r2SCAN+rVV10 run on AtCrTe (I41md) finished: magnetic moment per formula unit = 3.0 μB
DFT (r2SCAN) run on lanthanum monoxide (P3m1) finished: magnetic moment per formula unit = 0.00 μB
r2SCAN+rVV10 run on Ag2BiI5 (I4/m) finished: magnetic moment per formula unit = 0.00 μB
hybrid DFT (HSE06) run on Ba3N4O9Si6 (P3) finished: magnetic moment per formula unit = 0.00 μB